Computed values

DFT-r2SCAN predicts that YAlSi2 (space group No. 164) has a net magnetic moment μ of 0.00 Bohr magnetons per atom. DFT-r2SCAN predicts that Li3Sr3Ni4N4 (space group No. 71) has a net magnetic moment μ of 0.00 Bohr magnetons per atom. DFT-r2SCAN predicts that VFe4Sn (space group No. 216) has a net magnetic moment μ of 1.44 Bohr magnetons per atom. DFT-r2SCAN gives ordered AuIn0.5Ga0.5S2 (space group No. 82) a net magnetic moment μ of 0.00 Bohr magnetons per atom. HSE06+D3 gives CsPbI3 (space group No. 62) a net magnetic moment μ of 0.00 Bohr magnetons per atom. DFT-r2SCAN predicts that ScHfOs2 (space group Fm-3m) has a net magnetic moment μ of 0.00 Bohr magnetons per atom. r2SCAN+U predicts that kosmochlor (NaCrSi2O6) has a net magnetic moment μ of 0.30 Bohr magnetons per atom. DFT-r2SCAN predicts that Ti2V3Al2 (space group C2/m) has a net magnetic moment μ of 0.00 Bohr magnetons per atom. DFT-r2SCAN predicts that ThP2 (space group No. 62) has a net magnetic moment μ of 0.00 Bohr magnetons per atom. DFT-r2SCAN gives Au2MnIn (space group No. 10) a net magnetic moment μ of 1.08 Bohr magnetons per atom. optB86b-vdW predicts that litharge (PbO) has a net magnetic moment μ of 0.00 Bohr magnetons per atom. DFT-r2SCAN predicts that GaTi3N4 (space group No. 187) has a net magnetic moment μ of 0.00 Bohr magnetons per atom. DFT-r2SCAN predicts that Co3Cu4(010) (space group No. 44) (t_film = 8.9 Å) has a net magnetic moment μ of 0.80 Bohr magnetons per atom. r2SCAN+U gives V(CO3)2 (space group No. 15) a net magnetic moment μ of 0.11 Bohr magnetons per atom. r2SCAN+rVV10 predicts that the (010) surface of IrIn2BiO8 (space group Cmmm) (6.9 Å film) (remark: not the ground state) has a net magnetic moment μ of 0.17 Bohr magnetons per atom. DFT-r2SCAN predicts that Mn4C3N (space group No. 187) has a net magnetic moment μ of 0.00 Bohr magnetons per atom.